* Cs3NaHg2F9 (space group P-3m1): r²SCAN mean combined spin moment of each Hg atom and the polarization it induces 0.34 μB
* Ba3GaO (space group Pm-3m): r²SCAN+rVV10 imaginary part of the dielectric constant due to interband transitions at 0.5 eV 23, imaginary part of the dielectric constant due to interband transitions at 0.75 eV 10, imaginary part of the dielectric constant due to interband transitions at 1 eV 10, imaginary part of the dielectric constant due to interband transitions at 1.25 eV 9.9, imaginary part of the dielectric constant due to interband transitions at 1.5 eV 9.9, imaginary part of the dielectric constant due to interband transitions at 2 eV 9.4
* SrCuF6 (space group P-1): HSE calculated smallest valence-to-conduction band separation at the same k-point 1.95 eV
* Pt4CuSb3 (space group R-3m), no spin: r²SCAN+rVV10 D_calc 13.38 g cm⁻³, cohesion energy 4.97 eV atom⁻¹, DOS at E_F 0.42 per eV per atom
* Sr2CeZnS5 (space group Cmc21): r²SCAN + spin-orbit coupling E_g (r2SCAN+SOC) 0.80 eV
* (11-20) KRuTeO6 surface (space group P312), 10.4 Å thick film: SevenNet-0 (machine-learned potential) (remark: not the ground state) E_surf 0.5 J m-2
* zirconium pyrophosphate (space group Pnnm), vacancy on the oxygen sublattice (V_O), 8h site at (0.2, 0.93, 0.27): r²SCAN with HSE06 band edges (remark: further charges may be stable; The perfect crystal gains by a distortion that a defect or a carrier set off in another calculation, so it is probably unstable at 0 K, and these numbers are for the undistorted form) (2+/1+) double donor level above the valence band 1.79 eV, (2+/1+) double donor level below the conduction band 4.28 eV, (1+/0) donor level above the valence band 2.40 eV, (1+/0) donor level below the conduction band 3.67 eV, (0/1−) acceptor level above the valence band 5.72 eV, (0/1−) acceptor level below the conduction band 0.35 eV
* RbAl(NH2)4 (space group P4/n): r²SCAN+rVV10 shifted to the HSE06 gap direct-transition absorption onset at α = 1 × 10⁴ cm⁻¹ 5.59 eV, calculated absorption onset relative to the band gap 0.80 eV, direct-transition absorption onset at α = 10 × 10⁴ cm⁻¹ 6.41 eV, absorption coefficient at 589 nm from direct transitions 0.00 per μm, photovoltaic efficiency limit of a 0.5 μm film from direct optical transitions 0.0 %